First-principles data

## Ti₄C₃N in Pm-3m
GFN1-xTB (tight binding) results
cell volume V: 77.26 Å³
number of formula units Z: 1

## Sc₂SbS in Pnma
r2SCAN+rVV10 results
cell volume V (16 atoms): 349.6 Å³
volume per atom: 21.85 Å³

## SrNi₃Ti₄O₁₂ in Im-3
r2SCAN+U results
unit cell volume: 415.2 Å³
number of formula units Z: 2

## Tl₂PdCl₄ in P4/mmm
r2SCAN+rVV10 results
unit cell volume: 207.3 Å³
number of formula units Z: 1
volume per atom: 29.62 Å³

## Mg₄Sn₃ in Immm
DFT-r2SCAN results
unit cell volume (14 atoms): 325.6 Å³

## MnI₂ in I-42d
r2SCAN+rVV10 results
unit cell volume (12 atoms): 457.9 Å³

## Rb₂Cd₂OSe₂ in P-1
DFT-PBEsol results
unit cell volume (Z = 1): 186.3 Å³

## Mg₂Mn₃O₈ in R-3m
r2SCAN+U results
volume of the conventional unit cell (hexagonal axes): 395.9 Å³
number of atoms in the cell: 39